Task: estimate the r2SCAN+rVV10 result for AgIn2Te3 (Imm2).
Answer: G 11.4 GPa, Young's modulus E 30.4 GPa, Poisson coefficient 0.34, density 5.87 g/cm^3, bulk modulus of elasticity 23.0 GPa and universal elastic anisotropy (AU) 3.3

Task: estimate the r2SCAN+rVV10 result for monoclinic sodium yttrium chloride.
Answer: G 11.9 GPa, Young's modulus E 30.7 GPa, Poisson coefficient 0.29, density 2.53 g/cm^3, bulk modulus of elasticity 24.4 GPa and universal elastic anisotropy (AU) 0.42